First-principles data

PtMn [P4/mmm] by optB88-vdW -> magnetic moment per formula unit 0.00 μB
ZrNi4Sn [F-43m] by r2SCAN (remark: the magnetic order is undecided) -> magnetic moment per formula unit 0.7 μB
Tl3AsS3 [R3c] by r2SCAN+rVV10 -> magnetic moment 0.00 μB/formula unit
BaMn2P2 [I4/mmm] by r2SCAN -> magnetic moment per formula unit 0.00 μB
hexagonal TaCo2As3 [P63/mmc] by r2SCAN+rVV10 -> magnetic moment 0.00 μB/formula unit
rhombohedral LaTiAs2 [R-3m] by r2SCAN+rVV10 (remark: the magnetic order is undecided) -> net magnetic moment 0.00 μB/formula unit
rhombohedral K3(CO3)F [R3m] by r2SCAN -> magnetic moment per formula unit 0.00 μB
orthorhombic TiP2Se2S4 [Fdd2] by r2SCAN -> net moment per formula unit 0.00 μB
trigonal Sb2Po2Se [P-3m1] by r2SCAN+D4 -> total magnetic moment per formula unit 0.00 μB
orthorhombic LaPaTiN3 [Imm2] by r2SCAN (remark: the magnetic order is undecided) -> magnetic moment per formula unit 0.53 μB
cubic MgNiRhIn [F-43m] by r2SCAN -> net magnetic moment per formula unit 0.26 μB
chromium aluminium carbide MAX phase by r2SCAN -> magnetic moment 0.00 μB per formula unit
scheelite calcium tungsten oxide by r2SCAN0 -> net moment 0.00 μB per formula unit
rhombohedral Y6O [R-3] by r2SCAN (remark: the magnetic order is undecided) -> net magnetic moment 3.81 μB per formula unit
orthorhombic LiCo2O4 [Imma] by PBEsol (remark: not the ground state) -> net moment per formula unit 3.41 μB
tetragonal Ti4NbGa3 [I4/mcm] by r2SCAN -> total spin moment 2.74 μB/formula unit
orthorhombic CaInAl [Pnma] by r2SCAN -> net magnetic moment 0.00 μB/formula unit
trigonal Na3Si2B6 [P-3m1] by r2SCAN -> magnetic moment per formula unit 0.00 μB
HfMnRuRh [F-43m] by OFR2 (remark: other calculations of this phase find no net moment) -> total spin moment per formula unit 4.25 μB
tetragonal NaGdO2 [I41/amd] by r2SCAN -> net magnetic moment 0.00 μB per formula unit
MnFeAl [I4mm] by PBEsol -> net moment 0.17 μB/formula unit
monoclinic MoO2 [P21/c] by BLYP -> total magnetic moment 0.00 μB/formula unit
tetragonal SmNiGe [I41md] by PBEsol (remark: 4f moments left out) -> magnetic moment per formula unit 0.00 μB
monoclinic VWCl5 [C2/m] by r2SCAN+U+rVV10 -> total spin moment 0.00 μB/formula unit